First-principles data

According to r²SCAN, RbRhF4 (space group I4/mcm) has a mean Bader charge (Rb) of 0.92 e, a mean Bader charge (Rh) of 1.70 e and a mean Bader charge (F) of -0.66 e. According to r²SCAN, YIrGa4 (space group Pmma) has a mean Bader charge (Y) of 1.64 e, a mean Bader charge (Ir) of -1.55 e and a mean Bader charge (Ga) of -0.02 e.